DFT (PBEsol) gives MoAl (space group C2/m) a cell volume (Z = 6) of 180.5 Å³. DFT (r2SCAN) predicts that CoLaBa2O6 (space group Fm-3m) has a unit cell volume of 585.6 Å³ and a number of atoms in the cell of 40. DFT (r2SCAN) predicts that Al2Te5 (space group C2/m) has a unit cell volume (Z = 2) of 442.5 Å³ and a volume per atom of 31.61 Å³. DFT (r2SCAN) gives MnBa3Ge4Sb2 (space group Cmcm) a unit cell volume of 1179 Å³ and a number of atoms in the cell of 40. DFT (PBEsol) predicts that Zn2Ir3 (space group R-3m) has a volume of the conventional unit cell (hexagonal axes) of 206.9 Å³ and a number of atoms in the cell of 15. DFT (r2SCAN) predicts that MoV5 (space group P-3m1) has a volume of the unit cell of 81.65 Å³, a number of formula units Z of 1 and a volume per atom of 13.61 Å³. PET-OMAD-S (machine-learned potential) predicts that fluorite MgF2 (space group Fm-3m) has a unit cell volume of 120.1 Å³ and a number of formula units Z of 4. DFT (PBEsol) predicts that delafossite InAgO2 has a volume of the conventional unit cell (hexagonal axes) of 175.6 Å³ and a number of formula units Z of 3. r2SCAN+rVV10 gives CsCl-type TlI (space group Pm-3m) a cell volume of 73.34 Å³, a number of formula units Z of 1 and a volume per atom of 36.67 Å³. DFT (r2SCAN) predicts that UEu2P3 (space group Immm) has a unit cell volume of 298.2 Å³ and a number of formula units Z of 2. EAM (force field) gives Zr3Fe (space group Cmcm) a unit cell volume of 306.9 Å³ and a number of formula units Z of 4. MACE-MPA-0 (machine-learned potential) gives PtNiCo8Pd2Cu4 (space group I4/mmm) a unit cell volume (Z = 2) of 387.7 Å³. MACE-MPA-0+D3(BJ) (machine-learned potential) gives ordered BiOCl0.75Br0.25 (space group Amm2) a unit cell volume (24 atoms) of 457.7 Å³. DFT (PBE) predicts that ordered ZnS0.5Te0.5 (space group R3m) has a cell volume (hexagonal axes) of 295.0 Å³, a number of atoms in the cell of 12 and a volume per atom of 24.58 Å³. DFT (PBEsol) predicts that Ni2Ge3 (space group C2/c) has a conventional cell volume of 300.6 Å³ and a number of atoms in the cell of 20. DFT (r2SCAN) gives Ag3LaCa (space group Cmcm) a volume of the conventional unit cell (Z = 4) of 513.8 Å³. DFT (r2SCAN) predicts that Mg6SeTe5 (space group R3) has a unit cell volume (hexagonal axes) of 1167 Å³ and a number of atoms in the cell of 36. DFT (PBEsol) predicts that Al4Cu2Nb3 (space group C2/m) has a volume of the unit cell (18 atoms) of 272.9 Å³ and a volume per atom of 15.16 Å³. DFT (r2SCAN) predicts that Zn4Pt3Rh (space group P4/mmm) has a unit cell volume (Z = 1) of 110.8 Å³. PET-OMat-S (machine-learned potential) predicts that HgMoTa2 (space group Fm-3m) has a unit cell volume (16 atoms) of 289.6 Å³. AM05 gives ZrHfN2 (space group I41/amd) a cell volume V of 185.8 Å³ and a number of formula units Z of 4. r2SCAN+U predicts that Ba3CdPu2O9 (space group P321) has a volume of the unit cell of 243.8 Å³ and a number of atoms in the cell of 15. DFT (r2SCAN) gives Ba2SrP2O8 (space group R-3m) a conventional cell volume (hexagonal axes, Z = 3) of 553.4 Å³. r2SCAN+U predicts that VNa2Cl4 (space group Cmmm) has a volume of the unit cell of 335.9 Å³ and a number of formula units Z of 2.